Calculated properties

* YbNi2F8 [C2, No. 5]: r²SCAN+U shifted to the HSE06 gap refractive index in the long-wavelength limit 1.74, electronic dielectric constant 3.03, refractive index at 589 nm 2.02, birefringence in the long-wavelength limit 0.244, refractive-index anisotropy at 589 nm 0.577, photon energy at which the direct absorption coefficient reaches 1 μm⁻¹ 2.03 eV
* Rb2HgPtBr6 [Fm-3m, No. 225]: r²SCAN+rVV10 Hg-5d N(E_F) per eV per Hg atom 0.002, Pt-5d N(E_F) per eV per Pt atom 0.25, Br-4p N(E_F) per eV per Br atom 0.049
* KLiPu2Cl8 [P2/m]: r²SCAN+U occupied Cl 3p band center relative to the valence band maximum -2.52 eV
* C4N6 [Cmce, No. 64], at 6 GPa: MACE-MPA-0+D3(BJ) (machine-learned potential) (remark: doubtful: it relaxed to a cell whose proportions differ from the given one's by over 8%; without LO-TO splitting) highest phonon wavenumber at q = 0 (without LO–TO splitting) 2320 1/cm